r2SCAN meta-GGA gives Pd<sub>8</sub>Au<sub>2</sub>Tl (1 1 2) (C2/m, no. 12) a WF of 5.0 eV.
r²SCAN+rVV10 predicts that AgPb<sub>2</sub>Cl<sub>6</sub> (P4<sub>2</sub>/mnm, no. 136) has a cell volume per atom of 29 Å3/atom.
r2SCAN meta-GGA predicts that LaAu<sub>2</sub>Al (R-3m, no. 166) has a Bader partial charge averaged over La sites of 1.69 e, a Bader partial charge averaged over Au sites of -1.63 e and a Bader partial charge averaged over Al sites of 1.58 e.
r²SCAN+rVV10 gives lithium guanidinate (CH<sub>4</sub>LiN<sub>3</sub>) (P2<sub>1</sub>/c, no. 14) (calculated at 300 K) a size of cubic forces relative to harmonic forces in per cent for classical thermal motion of 15.